Ni₅ZnGa₂ (Cmmm); r2SCAN (remark: metallic, and in good metals electrons carry most of the heat); B/G: 2.19; longitudinal sound velocity: 5.77 km/s; shear-wave speed cs: 3.08 km/s; average sound speed v_avg: 3.44 km/s; θD: 455 K; κph,min: 1.3 W/(m K)
Sc₃MnC₄ (Immm); r2SCAN (remark: metallic, and in good metals electrons carry most of the heat); B/G: 1.26; longitudinal sound velocity: 8.92 km/s; shear-wave speed cs: 5.54 km/s; average sound speed v_avg: 6.11 km/s; θD: 808 K; κph,min: 2.2 W/(m K)
ZnAlSn₂As₄ (I-42m); r2SCAN+rVV10 (remark: metallic, and in good metals electrons carry most of the heat); B/G: 5.16; longitudinal sound velocity: 3.80 km/s; shear-wave speed cs: 1.49 km/s; average sound speed v_avg: 1.69 km/s; θD: 170 K; κph,min: 0.43 W/(m K)
Pd₂HfSb (P6₃/mmc); r2SCAN (remark: metallic, and in good metals electrons carry most of the heat); B/G: 4.00; longitudinal sound velocity: 4.20 km/s; shear-wave speed cs: 1.82 km/s; average sound speed v_avg: 2.06 km/s; θD: 231 K; κph,min: 0.62 W/(m K)
MnFeAl12 (Amm2); r2SCAN (remark: metallic, and in good metals electrons carry most of the heat); B/G: 1.48; longitudinal sound velocity: 7.56 km/s; shear-wave speed cs: 4.51 km/s; average sound speed v_avg: 4.99 km/s; θD: 605 K; κph,min: 1.5 W/(m K)
Sr₂ZnP₂ (Cmc2₁); r2SCAN+rVV10; B/G: 1.77; longitudinal sound velocity: 4.77 km/s; shear-wave speed cs: 2.71 km/s; average sound speed v_avg: 3.01 km/s; θD: 307 K; κph,min: 0.66 W/(m K)
InTi₅Se₂S₆ (C2/m); r2SCAN; B/G: 1.59; longitudinal sound velocity: 5.20 km/s; shear-wave speed cs: 3.04 km/s; average sound speed v_avg: 3.37 km/s; θD: 374 K; κph,min: 0.87 W/(m K)
Pb₂Se₅ (P1); r2SCAN+rVV10; B/G: 1.86; longitudinal sound velocity: 2.73 km/s; shear-wave speed cs: 1.53 km/s; average sound speed v_avg: 1.70 km/s; θD: 168 K; κph,min: 0.35 W/(m K)
Ba₂SrSnSe₄ (P2/m); r2SCAN+rVV10; B/G: 1.81; longitudinal sound velocity: 3.92 km/s; shear-wave speed cs: 2.21 km/s; average sound speed v_avg: 2.46 km/s; θD: 229 K; κph,min: 0.46 W/(m K)
MgZr₂In₅ (Pbam); r2SCAN (remark: metallic, and in good metals electrons carry most of the heat); B/G: 2.04; longitudinal sound velocity: 4.26 km/s; shear-wave speed cs: 2.32 km/s; average sound speed v_avg: 2.59 km/s; θD: 276 K; κph,min: 0.63 W/(m K)
ZrP₂S₈ (P-4n2); r2SCAN+rVV10; B/G: 2.64; longitudinal sound velocity: 3.32 km/s; shear-wave speed cs: 1.67 km/s; average sound speed v_avg: 1.87 km/s; θD: 190 K; κph,min: 0.43 W/(m K)
MgRh2 (P63/mmc); r2SCAN (remark: metallic, and in good metals electrons carry most of the heat); B/G: 2.94; longitudinal sound velocity: 5.51 km/s; shear-wave speed cs: 2.66 km/s; average sound speed v_avg: 2.99 km/s; θD: 356 K; κph,min: 0.96 W/(m K)
ZrTiSb (I4/mmm); r2SCAN (remark: metallic, and in good metals electrons carry most of the heat); B/G: 2.32; longitudinal sound velocity: 5.19 km/s; shear-wave speed cs: 2.72 km/s; average sound speed v_avg: 3.04 km/s; θD: 330 K; κph,min: 0.78 W/(m K)
Ag₂FeGaO₄ (P-3m1); r2SCAN+U; B/G: 3.49; longitudinal sound velocity: 5.56 km/s; shear-wave speed cs: 2.53 km/s; average sound speed v_avg: 2.85 km/s; θD: 369 K; κph,min: 1.1 W/(m K)
Bi₂MgTe₄ (R-3m); r2SCAN+rVV10; B/G: 1.89; longitudinal sound velocity: 2.79 km/s; shear-wave speed cs: 1.55 km/s; average sound speed v_avg: 1.73 km/s; θD: 161 K; κph,min: 0.32 W/(m K)
ZrRuRhAl (F-43m); r2SCAN; B/G: 1.92; longitudinal sound velocity: 6.31 km/s; shear-wave speed cs: 3.50 km/s; average sound speed v_avg: 3.90 km/s; θD: 466 K; κph,min: 1.2 W/(m K)
Ca₃Mn₂Cu₂P₄ (P-3m1); r2SCAN; B/G: 1.40; longitudinal sound velocity: 6.11 km/s; shear-wave speed cs: 3.69 km/s; average sound speed v_avg: 4.08 km/s; θD: 457 K; κph,min: 1.1 W/(m K)
Y₆Cu₅Al (Cmmm); r2SCAN (remark: metallic, and in good metals electrons carry most of the heat); B/G: 2.15; longitudinal sound velocity: 4.52 km/s; shear-wave speed cs: 2.42 km/s; average sound speed v_avg: 2.70 km/s; θD: 290 K; κph,min: 0.68 W/(m K)
CaIr₂O₆ (P-31m); r2SCAN; B/G: 2.33; longitudinal sound velocity: 4.85 km/s; shear-wave speed cs: 2.53 km/s; average sound speed v_avg: 2.83 km/s; θD: 360 K; κph,min: 1.0 W/(m K)
Sc4IrPt2Zn (R-3m); r2SCAN (remark: metallic, and in good metals electrons carry most of the heat); B/G: 2.44; longitudinal sound velocity: 4.63 km/s; shear-wave speed cs: 2.38 km/s; average sound speed v_avg: 2.67 km/s; θD: 306 K; κph,min: 0.77 W/(m K)
Hf₃Ni₄Ge₄ (Immm); r2SCAN (remark: metallic, and in good metals electrons carry most of the heat); B/G: 1.79; longitudinal sound velocity: 5.27 km/s; shear-wave speed cs: 2.98 km/s; average sound speed v_avg: 3.31 km/s; θD: 403 K; κph,min: 1.0 W/(m K)
BaZn₂Ga (Amm2); r2SCAN (remark: metallic, and in good metals electrons carry most of the heat); B/G: 2.03; longitudinal sound velocity: 3.54 km/s; shear-wave speed cs: 1.93 km/s; average sound speed v_avg: 2.15 km/s; θD: 222 K; κph,min: 0.50 W/(m K)
CoNi₃ (Cmmm); r2SCAN (remark: metallic, and in good metals electrons carry most of the heat); B/G: 2.18; longitudinal sound velocity: 6.18 km/s; shear-wave speed cs: 3.30 km/s; average sound speed v_avg: 3.68 km/s; θD: 500 K; κph,min: 1.5 W/(m K)
Ag₃Bi₃TiS₈ (R-3m); r2SCAN; B/G: 3.07; longitudinal sound velocity: 3.78 km/s; shear-wave speed cs: 1.80 km/s; average sound speed v_avg: 2.03 km/s; θD: 213 K; κph,min: 0.51 W/(m K)